Task: estimate the r2SCAN result for NaNpO2(CO3) (Pmn21, no. 31).
Answer: vibrational entropy (50 K) 20.8 J/(mol K), vibrational entropy (100 K) 59.2 J/(mol K), vibrational entropy (200 K) 127.2 J/(mol K), vibrational entropy (298 K) 178.4 J/(mol K), vibrational entropy (600 K) 288.8 J/(mol K) and vibrational entropy (1000 K) 381.6 J/(mol K)

Q: What does r2SCAN+rVV10 give for I-copper tungsten selenide (Cu2WSe4)?
A: The vibrational entropy (50 K) is 37.8 J/(mol K), the vibrational entropy (100 K) is 98.0 J/(mol K), the vibrational entropy (200 K) is 191.8 J/(mol K), the vibrational entropy (298 K) is 255.5 J/(mol K), the vibrational entropy (600 K) is 373.8 J/(mol K) and the vibrational entropy (1000 K) is 462.0 J/(mol K).